Computed values

r2SCAN+rVV10 predicts that tetragonal K2BeTiO4 (space group I-4) has a net moment per formula unit of 0.00 μB.